cubic PdAgAuIn (F-43m) was studied in DFT-r2SCAN, where its volume-normalised absorption cross-section of a small spherical particle in water over 400–700 nm equals 35 μm²/μm³ and its volume-normalised absorption cross-section of a small spherical particle in water over 700–1350 nm equals 0.84 μm²/μm³.
orthorhombic La3Au4Al4 (Immm) was studied in DFT-r2SCAN, where its volume-normalised absorption cross-section of a small spherical particle in water over 400–700 nm equals 25 μm²/μm³ and its volume-normalised absorption cross-section of a small spherical particle in water over 700–1350 nm equals 6.9 μm²/μm³.
orthorhombic SrAg6Sn6 (Immm) was studied in DFT-r2SCAN, where its volume-normalised absorption cross-section of a small spherical particle in water over 400–700 nm equals 12 μm²/μm³ and its volume-normalised absorption cross-section of a small spherical particle in water over 700–1350 nm equals 3.6 μm²/μm³.
tetragonal ScMg2Zn3 (P4/mmm) was studied in DFT-r2SCAN, where its volume-normalised absorption cross-section of a small spherical particle in water over 400–700 nm equals 14 μm²/μm³ and its volume-normalised absorption cross-section of a small spherical particle in water over 700–1350 nm equals 3.2 μm²/μm³.